Calculated properties

Hg2SnF6 [P-1] was studied in r2SCAN+rVV10, where its theoretical least direct gap with spin-orbit coupling equals 3.07 eV.
Within HSE06, a slab model of the (10-10) surface of AlSiO3 (~8 Å thick, indexed on the ordered crystal's axes, outermost O replaced by Se) is found to have a theoretical band gap of 3.29 eV.
Within r2SCAN, BaSi6N8 [Imm2] is found to have a mean Bader basin volume (Ba) of 24.1 Å³, a mean Bader basin volume (Si) of 4.5 Å³ and a mean Bader basin volume (N) of 16.1 Å³.
CrGeVO6 [P42nm] was studied in HSE06, where its theoretical band gap equals 2.05 eV.